First-principles data

La3Ni4Si2 [C2/m] by DFT-r2SCAN -> volume of the unit cell 353.7 Å³, number of atoms in the cell 18
L12 DyAl3 by DFT-r2SCAN -> unit cell volume (4 atoms) 75.80 Å³
K2Sr2Mg5TiSb8O30 [P3] by DFT-r2SCAN -> conventional cell volume 633.1 Å³, number of formula units Z 1
PbZnSe2 [P63mc] by DFT (LDA) -> conventional cell volume (Z = 2) 211.0 Å³
Rb4OsO4 [C2/m] by DFT-PBEsol -> volume of the conventional unit cell 379.9 Å³, number of formula units Z 2, volume per atom 21.11 Å³
TiPtCu4 [F-43m] by SG4 -> unit cell volume (Z = 4) 300.6 Å³
Cu2Au3Ga2 [C2/m] by DFT-r2SCAN -> unit cell volume (Z = 2) 216.9 Å³
Ta2Mo2CN [P2/m] by DFT-r2SCAN -> volume of the conventional unit cell (6 atoms) 78.03 Å³
ordered Ge2.5Si0.5N4 [I-4] by DFT-PBE -> volume of the conventional unit cell 316.4 Å³, number of atoms in the cell 28, volume per atom 11.30 Å³
AsCl11 [P-1] by r2SCAN+rVV10 -> unit cell volume (12 atoms) 307.8 Å³
MgHg3Se3Te [P3m1] by DFT-PBEsol -> volume of the conventional unit cell 237.4 Å³, number of formula units Z 1
K2NaInAs2 [Ibam] by DFT-PBE -> unit cell volume (Z = 4) 727.0 Å³